DFT results

r2SCAN gives Cd₂GeSiP₄ (#82) (remark: signs depend on the cell's orientation) an electrons' part of the Pockels coefficient (r41) of -3.81 pm/V, an electrons' part of the Pockels coefficient (r63) of -3.78 pm/V, an electrons' part of the Pockels coefficient (r51) of 0.53 pm/V and an electrons' part of the Pockels coefficient (r13) of 0.53 pm/V.

r²SCAN and r²SCAN+rVV10 gives SiSeS (#46) (remark: signs depend on the cell's orientation) an electrons' part of the Pockels coefficient (r42) of -0.30 pm/V, an electrons' part of the Pockels coefficient (r23) of -0.28 pm/V, an electrons' part of the Pockels coefficient (r33) of 0.17 pm/V, an electrons' part of the Pockels coefficient (r13) of 0.05 pm/V and an electrons' part of the Pockels coefficient (r51) of 0.07 pm/V.

r2SCAN predicts that stannite InZn₂CuS₄ (remark: signs depend on the cell's orientation) has an electrons' part of the Pockels coefficient (r63) of -0.47 pm/V and an electrons' part of the Pockels coefficient (r41) of -0.48 pm/V.

r2SCAN gives Mg2VN3 (Cmc21) (remark: signs depend on the cell's orientation) an electrons' part of the Pockels coefficient (r33) of 2.84 pm/V, an electrons' part of the Pockels coefficient (r23) of -1.46 pm/V, an electrons' part of the Pockels coefficient (r42) of -1.33 pm/V, an electrons' part of the Pockels coefficient (r13) of -0.99 pm/V and an electrons' part of the Pockels coefficient (r51) of -0.92 pm/V.

r2SCAN gives Nb₇LaO₁₉ (#150) (remark: signs depend on the cell's orientation) an electrons' part of the Pockels coefficient (r11) of -0.13 pm/V and an electrons' part of the Pockels coefficient (r41) of 0.00 pm/V.

r2SCAN predicts that Ag₃NSeO₃ (#161) (remark: signs depend on the cell's orientation) has an electrons' part of the Pockels coefficient (r33) of 0.46 pm/V, an electrons' part of the Pockels coefficient (r13) of 0.90 pm/V, an electrons' part of the Pockels coefficient (r22) of -2.20 pm/V and an electrons' part of the Pockels coefficient (r51) of 0.88 pm/V.

r2SCAN gives LaGeSbO₆ (#149) (remark: signs depend on the cell's orientation) an electrons' part of the Pockels coefficient (r22) of 0.29 pm/V and an electrons' part of the Pockels coefficient (r41) of 0.00 pm/V.

r²SCAN and r²SCAN+rVV10 gives C₆H₁₅BrN₃NaO₃ (#159) (remark: signs depend on the cell's orientation) an electrons' part of the Pockels coefficient (r51) of 0.06 pm/V, an electrons' part of the Pockels coefficient (r11) of -0.19 pm/V, an electrons' part of the Pockels coefficient (r33) of 0.37 pm/V and an electrons' part of the Pockels coefficient (r13) of 0.05 pm/V.

r2SCAN predicts that BeZnSe₂ (#115) (remark: signs depend on the cell's orientation) has an electrons' part of the Pockels coefficient (r51) of 1.06 pm/V and an electrons' part of the Pockels coefficient (r13) of 1.07 pm/V.

r²SCAN and r²SCAN+rVV10 gives o-SiP (remark: signs depend on the cell's orientation) an electrons' part of the Pockels coefficient (r42) of 0.23 pm/V, an electrons' part of the Pockels coefficient (r23) of 0.17 pm/V, an electrons' part of the Pockels coefficient (r51) of 0.18 pm/V, an electrons' part of the Pockels coefficient (r13) of 0.13 pm/V and an electrons' part of the Pockels coefficient (r33) of -0.01 pm/V.

r²SCAN and r²SCAN+rVV10 gives Ba₄Sb₂O (#107) (remark: signs depend on the cell's orientation) an electrons' part of the Pockels coefficient (r33) of -2.72 pm/V, an electrons' part of the Pockels coefficient (r51) of 1.07 pm/V and an electrons' part of the Pockels coefficient (r13) of 1.01 pm/V.

r2SCAN predicts that Y₄Na₅Si₄O₁₆F (#82) (remark: signs depend on the cell's orientation) has an electrons' part of the Pockels coefficient (r63) of 0.01 pm/V, an electrons' part of the Pockels coefficient (r41) of 0.01 pm/V, an electrons' part of the Pockels coefficient (r13) of 0.06 pm/V and an electrons' part of the Pockels coefficient (r51) of 0.06 pm/V.